First-principles data

Formula	Symmetry	Case	Theory	Theoretical band gap [eV]	lab value
orthorhombic PbO	-	-	DD-r2SCANH with spin-orbit coupling	3.26	band gap = 2.67 eV (orthorhombic, 300 K, indirect)
LiF	-	+1% uniaxial strain along [001]	GW (G0W0 from PBEsol)	13.48	unstrained LiF (Fm-3m): band gap = 13.7 eV (single crystal, direct)
graphite (C)	P63/mmc	+2.4% biaxial strain in the (0001) plane, other dimensions held	DFT (LDA)	0.00	unstrained C (graphite, P63/mmc): band gap = 0.0 eV (0 K)
PbTe	P6_3/mmc	-	DFT-HSE06	0.94	PbTe (rock-salt, Fm-3m): band gap = 0.3 eV